Crystal & Space group & Theory & Lattice specific heat at 298 K in the harmonic approximation (r2SCAN) [J/(mol K)] \\
\hline
Fe$_{4}$Be$_{21}$B$_{3}$ & No. 166 & r2SCAN, harmonic, at constant volume & 445 \\